First-principles data

trigonal CsLi3Ti2F12 (P312, no. 149); r²SCAN; magnetic moment 0.00 μB/formula unit